We ran DFT-HSE06 on AgAs₂O₆ in C2/m, no. 12 and found that its volume of the conventional unit cell is 198.0 Å³ and its number of atoms in the cell is 18. We ran EAM (force field) on Ti₂CoAl in P4/mmm, no. 123 (remark: doubtful: it relaxed to a cell whose proportions differ from the given one's by over 8%) and found that its volume of the unit cell is 62.80 Å³ and its number of formula units Z is 1. When ZrGa₂ in I4₁/amd, no. 141 is calculated with DFT-r2SCAN, the unit cell volume (24 atoms) is 424.3 Å³. When BaRa₂In₃Si₃H₃ in R3, no. 146 is calculated with DFT-PBEsol, the volume of the conventional unit cell (hexagonal axes, 36 atoms) is 838.6 Å³. We ran DFT-r2SCAN on YLu₂Ni₃In₃ in Amm2, no. 38 and found that its volume of the conventional unit cell (Z = 2) is 349.0 Å³. We ran DFT-PBEsol on ZnIn2Se4 in C2 and found that its unit cell volume is 369.0 Å³, its number of formula units Z is 2 and its volume per atom is 26.36 Å³. We ran PET-MAD-S 1.6 (machine-learned potential) on TaNbN₂ in Imm2, no. 44 and found that its cell volume V is 86.81 Å³ and its number of atoms in the cell is 8. When LiAuAl in P-6m2, no. 187 is calculated with DFT-r2SCAN, the unit cell volume is 49.29 Å³ and the number of atoms in the cell is 3.